According to r2SCAN, SrNiCuIn (R3m, No. 160) has an energy above hull of 81 meV/atom, a cohesive energy of 3.39 eV/atom, a states at Fermi level of 0.50 per eV per atom, an unenhanced Sommerfeld coefficient of 4.72 mJ/(mol K²) and a density of 6.02 g/cm³.